Task: estimate the r²SCAN with HSE06 band edges result for a V_{N} center in monoclinic Ca₃HfN₆Zr₂ (C2/m, monoclinic) (Wyckoff 4i, x = 0.17, y = 0, z = 0.06, growth conditions giving the defect its lowest formation energy) (remark: further charges may be stable).
Answer: midgap formation energy -1.00 eV